Computed values

Calculations on BaGeIn₂ (Cmcm, no. 63) with DFT (r2SCAN) yield a CIELAB lightness L* of 80, an a* value of 0.00, a CIE b* of 1 and a CIELAB chroma C* of 1.
Calculations on IrRu₄Sc₅ (P4/mmm, no. 123) with DFT (r2SCAN) yield a CIELAB lightness L* of 69, an a* value of -6, a CIE b* of 0.00 and a CIELAB chroma C* of 6.
With DFT (r2SCAN), we obtain for LaNiSb (P6₃mc, no. 186) a CIELAB lightness L* of 71, an a* value of 2, a CIE b* of 9 and a CIELAB chroma C* of 9.
With DFT (r2SCAN), we obtain for Ta2VC2 (R-3m) a CIELAB lightness L* of 77, an a* value of -3, a CIE b* of -2 and a CIELAB chroma C* of 3.
Calculations on Ni₄Sc₂Zn₅ (Fmmm, no. 69) with DFT (r2SCAN) yield a CIELAB lightness L* of 77, an a* value of 1, a CIE b* of -3 and a CIELAB chroma C* of 3.
Calculations on FeNi3 (Imm2) with DFT (r2SCAN) yield a CIELAB lightness L* of 84, an a* value of 0.00, a CIE b* of 3 and a CIELAB chroma C* of 3.
Calculations on Cu₂PdSiTe₄ (I4̄2m, no. 121) with r²SCAN+rVV10 yield a CIELAB lightness L* of 56, an a* value of 9, a CIE b* of -5 and a CIELAB chroma C* of 10.
With DFT (r2SCAN), we obtain for Al₃Zn₇ (C2/m, no. 12) a CIELAB lightness L* of 90, an a* value of 9, a CIE b* of -3 and a CIELAB chroma C* of 9.